Task: estimate the r2SCAN meta-GGA result for monoclinic GdS2 in P21/c, monoclinic (for T = 300 K).
Answer: median MFP of heat-carrying phonons 20 nm, median speed of heat-carrying phonons 2.4 km/s and median relaxation time of heat-carrying phonons 8.5 ps

Task: estimate the TASK result for trigonal GaB3N3As in P3m1, trigonal.
Answer: calculated energy gap 0.00 eV

Q: What does GGA-PBEsol give for PuGa in Pm-3m?
A: The bulk modulus K is 71 GPa.

Task: estimate the GGA-PBEsol result for LiScO2 in R-3m.
Answer: lowest zone-centre optic mode frequency (negative when imaginary) -134.0 cm-1, mean electronic dielectric constant ε∞ 3.769, orientationally averaged refractive index in the long-wavelength limit 1.941 and linear birefringence (e-ray index minus o-ray index) -0.296